With PBEsol, we obtain for Ca₆Al₂O (Fm3̄m, no. 225) a wavenumber of the lowest-lying optical phonon at the Brillouin zone centre (negative if imaginary) of -30.08 1/cm.